Compound, Symmetry, Theory, Remark, Result, experiment
MnCO3, P2/c, r2SCAN+U, -, vibrational entropy at 50 K 5.0 J/(mol K); vibrational entropy at 100 K 22.5 J/(mol K); vibrational entropy at 200 K 58.5 J/(mol K); vibrational entropy at 298 K 87.5 J/(mol K); vibrational entropy at 600 K 151.5 J/(mol K); vibrational entropy at 1000 K 207.5 J/(mol K), MnCO3 (R-3c): standard entropy 98.03 J/(mol K)
Zr₆ZnSn, Pm3̄, r²SCAN, -, E above hull 44 meV per atom; energy of cohesion 5.11 eV per atom; Fermi-level density of states 1.02 per eV per atom; γ_band 19.20 mJ/(mol K²); mass per unit volume 7.03 g/cm3; formation energy with SOC -0.251 eV per atom, -
Ni₆RhPt₃, P2₁/m, r²SCAN, -, E above hull 46 meV per atom; energy of cohesion 5.09 eV per atom; Fermi-level density of states 1.03 per eV per atom; γ_band 24.3 mJ/(mol K²); mass per unit volume 13.78 g/cm3; formation energy with SOC -0.043 eV per atom, -
(Si₃N₄)₀.₃₈₇(AlN)₀.₆₁₃ glass, -, r2SCAN+rVV10, a learned potential made the glass, lattice vibrational entropy at 300 K 1.26 k_B per atom; ZPE 106 meV per atom, -
ZrCoCuIn, F4̄3m, r²SCAN, -, E above hull 35 meV per atom; energy of cohesion 4.43 eV per atom; Fermi-level density of states 0.38 per eV per atom; γ_band 3.56 mJ/(mol K²); mass per unit volume 8.47 g/cm3, -
GdPdP, P6₃/mmc, r²SCAN, -, vibrational entropy at 50 K 14.1 J/(mol K); vibrational entropy at 100 K 41.7 J/(mol K); vibrational entropy at 200 K 82.8 J/(mol K); vibrational entropy at 298 K 110.1 J/(mol K); vibrational entropy at 600 K 160.8 J/(mol K); vibrational entropy at 1000 K 198.6 J/(mol K), -
Mo₂RhAl, Pmmm, PBEsol+DMFT, -, Sommerfeld constant 7.008 mJ/(mol K²), -
tetragonal silicon disulfide (SiS2), I4̄2d, PBEsol, -, lowest ω_opt(Γ) (< 0 if imaginary) 114.6 cm-1; mean linear thermal expansivity at 300 K 10.16 ppm/°C; thermodynamic Grüneisen parameter γth at 300 K 0.496; heat capacity at constant pressure (300 K) 61.68 J/(mol K); S(298.15 K) 71.67 J/(mol K), "SiS2 (Ibam): heat capacity 77.5 J/(mol K) (298 K), standard entropy 80.3 J/(mol K) (298 K)"
RuOF₃, P2₁2₁2₁, r²SCAN, -, heat capacity at constant volume (50 K) 15.0 J/(mol K); heat capacity at constant volume (100 K) 40.5 J/(mol K); heat capacity at constant volume (200 K) 77.0 J/(mol K); heat capacity at constant volume (298 K) 95.5 J/(mol K); heat capacity at constant volume (600 K) 115.5 J/(mol K); heat capacity at constant volume (1000 K) 121.0 J/(mol K), -
SrCa₃Pt, C2, r²SCAN, -, E above hull 41 meV per atom; energy of cohesion 3.22 eV per atom; Fermi-level density of states 0.56 per eV per atom; γ_band 6.60 mJ/(mol K²); mass per unit volume 3.66 g/cm3; formation energy with SOC -0.460 eV per atom, -
CuCo₅Ge₃, P6₃/mcm, PBEsol+DMFT, -, Sommerfeld constant 42.165 mJ/(mol K²), -
Ta₇Mo, R3̄m, r²SCAN, -, E above hull 23 meV per atom; energy of cohesion 7.71 eV per atom; Fermi-level density of states 1.06 per eV per atom; γ_band 19.92 mJ/(mol K²); mass per unit volume 15.98 g/cm3; formation energy with SOC -0.046 eV per atom, -
Ti₅MnIr₄, P4/mmm, r²SCAN, -, E above hull 36 meV per atom; energy of cohesion 6.33 eV per atom; Fermi-level density of states 0.49 per eV per atom; γ_band 11.6 mJ/(mol K²); mass per unit volume 12.2 g/cm3; formation energy with SOC -0.805 eV per atom, -
V₂PdPt₃, Cmmm, r²SCAN, -, E above hull 41 meV per atom; energy of cohesion 5.60 eV per atom; Fermi-level density of states 0.90 per eV per atom; γ_band 12.72 mJ/(mol K²); mass per unit volume 15.01 g/cm3; formation energy with SOC -0.506 eV per atom, -
LaRhAsN, P4/nmm, r²SCAN, -, E above hull 0.0 meV per atom; energy of cohesion 5.34 eV per atom; Fermi-level density of states 0.37 per eV per atom; γ_band 3.48 mJ/(mol K²); mass per unit volume 8.04 g/cm3, -
K3(B12H12)Br, R-3m, r²SCAN, -, heat capacity at constant volume (50 K) 95 J/(mol K); heat capacity at constant volume (100 K) 134 J/(mol K); heat capacity at constant volume (200 K) 199 J/(mol K); heat capacity at constant volume (298 K) 294 J/(mol K); heat capacity at constant volume (600 K) 484 J/(mol K); heat capacity at constant volume (1000 K) 582 J/(mol K), -